AgCuMgSnTe4 (I-4, no. 82) | DFT-PBEsol | unit-cell volume (Z = 2): 494.9 Å³
AgCuSc2Se4 (I-42m, no. 121) | PET-MAD-S 1.6+D3(BJ) (machine-learned potential) | unit-cell volume (16 atoms): 405.5 Å³
ZrAgIn (F-43m, no. 216) | DFT (r2SCAN) | unit-cell volume: 270.9 Å³ | number of formula units Z: 4 | volume per atom: 22.58 Å³
InGaSe2 (R3m, no. 160) | DFT (LDA) | unit-cell volume (hexagonal axes): 309.3 Å³ | number of formula units Z: 3
SnPb3S4 (Pm, no. 6) | DFT (LDA) | unit-cell volume: 198.5 Å³ | number of atoms in the cell: 8
LaRuC2 (Amm2) | DFT (r2SCAN) | unit-cell volume (Z = 2): 121.8 Å³
AsSb (R3m, no. 160) | DFT-PBE | unit-cell volume (hexagonal axes, Z = 3): 162.5 Å³ | volume per atom: 27.09 Å³
Tl2Sr2TiNb2O10 (Fmm2, no. 42) | DFT (r2SCAN) | unit-cell volume (Z = 4): 974.4 Å³